DFT results

Compound  Symmetry  Method  Remark  Result
gamma-CuTi-type ZrAg  -  r2SCAN  -  ΔE_hull 44 meV/atom; cohesive energy Ec 4.36 eV/atom; DOS(EF) 0.32 per eV per atom; bare electronic specific heat coefficient γ 1.50 mJ/(mol K²); density ρ 8.14 g cm⁻³
Cu3CoCr8Se16  P-4m2  r2SCAN  -  ΔE_hull 2 meV/atom; cohesive energy Ec 3.73 eV/atom; DOS(EF) 0.35 per eV per atom; bare electronic specific heat coefficient γ 23.2 mJ/(mol K²); density ρ 5.71 g cm⁻³
antiperovskite Sr3SnO  Pm-3m  PET-OMAD-S (machine-learned potential)  -  coefficient of linear expansion at 300 K averaged over the three principal axes 18.14 ppm/K; average Grüneisen parameter at 300 K 1.697; isobaric heat capacity at 300 K 122.15 J/(mol K); entropy at 298.15 K 197.80 J/(mol K)
Ti3Co2In3  P-62m  r2SCAN  -  ΔE_hull 44 meV/atom; cohesive energy Ec 4.12 eV/atom; DOS(EF) 0.50 per eV per atom; bare electronic specific heat coefficient γ 9.52 mJ/(mol K²); density ρ 7.55 g cm⁻³
Nb3GaSi  Cmmm  r2SCAN  -  ΔE_hull 2 meV/atom; cohesive energy Ec 5.97 eV/atom; DOS(EF) 0.35 per eV per atom; bare electronic specific heat coefficient γ 4.15 mJ/(mol K²); density ρ 7.67 g cm⁻³
AuGa2 with Cu on 2 of 7 Au sites  -  r2SCAN  -  relative volume change upon formation from the pure elements -0.338 %; formation enthalpy -0.187 eV/atom; energy relative to competing phases -0.0035 eV/atom
Ga3AsSb2  P3m1  PET-OMAD-S (machine-learned potential)  -  lowest q = 0 optical phonon frequency ν_opt (minus sign if imaginary) 39.32 cm⁻¹; coefficient of linear expansion at 300 K averaged over the three principal axes 6.238 ppm/K; CTE perpendicular to c at 300 K 8.093 ppm/K; αc at 300 K 2.528 ppm/K; average Grüneisen parameter at 300 K 0.664; isobaric heat capacity at 300 K 142.74 J/(mol K)
amorphous As41S37Ge22  -  r2SCAN+rVV10  a learned potential made the glass  vibrational entropy at 300 K 4.05 k_B per atom; vibrational zero-point energy 35.7 meV/atom
Li7Nb12O24  P-1  r2SCAN  -  ΔE_hull 75 meV/atom; cohesive energy Ec 6.23 eV/atom; DOS(EF) 0.14 per eV per atom; bare electronic specific heat coefficient γ 14.6 mJ/(mol K²); density ρ 5.49 g cm⁻³
CrRh2Te4  C2/m  r2SCAN  -  vibrational contribution to the entropy at 50 K 32.2 J/(mol K); vibrational contribution to the entropy at 100 K 98.7 J/(mol K); vibrational contribution to the entropy at 200 K 200.2 J/(mol K); vibrational contribution to the entropy at 298 K 266.0 J/(mol K); vibrational contribution to the entropy at 600 K 385.7 J/(mol K); vibrational contribution to the entropy at 1000 K 473.9 J/(mol K)
ordered In0.5Ga0.5F3  R-3  PBEsol  -  one-third of the trace of the high-frequency dielectric tensor 2.353; coefficient of linear expansion at 300 K averaged over the three principal axes 22.98 ppm/K; CTE perpendicular to c at 300 K 35.41 ppm/K; average Grüneisen parameter at 300 K 0.556; isobaric heat capacity at 300 K 84.92 J/(mol K); entropy at 298.15 K 98.04 J/(mol K)
Ni7Pt5  C222  r2SCAN  -  ΔE_hull 37 meV/atom; cohesive energy Ec 5.16 eV/atom; DOS(EF) 0.73 per eV per atom; bare electronic specific heat coefficient γ 20.6 mJ/(mol K²); density ρ 14.85 g cm⁻³; formation enthalpy with spin-orbit coupling -0.076 eV/atom
Y5Al2Sb  I4/mcm  r2SCAN  -  ΔE_hull 21 meV/atom; cohesive energy Ec 4.41 eV/atom; DOS(EF) 0.90 per eV per atom; bare electronic specific heat coefficient γ 16.96 mJ/(mol K²); density ρ 4.73 g cm⁻³; formation enthalpy with spin-orbit coupling -0.614 eV/atom
Ni13As2  P-1  r2SCAN  -  ΔE_hull 73 meV/atom; cohesive energy Ec 4.44 eV/atom; DOS(EF) 1.12 per eV per atom; bare electronic specific heat coefficient γ 39.8 mJ/(mol K²); density ρ 9.21 g cm⁻³
Ta3V3Sn2  Pmm2  r2SCAN  -  ΔE_hull 84 meV/atom; cohesive energy Ec 5.60 eV/atom; DOS(EF) 1.03 per eV per atom; bare electronic specific heat coefficient γ 19.44 mJ/(mol K²); density ρ 11.34 g cm⁻³; formation enthalpy with spin-orbit coupling -0.052 eV/atom
La3Au2Zn2Si4  Immm  r2SCAN  -  ΔE_hull 3 meV/atom; cohesive energy Ec 4.43 eV/atom; DOS(EF) 0.40 per eV per atom; bare electronic specific heat coefficient γ 10.3 mJ/(mol K²); density ρ 7.53 g cm⁻³; formation enthalpy with spin-orbit coupling -0.790 eV/atom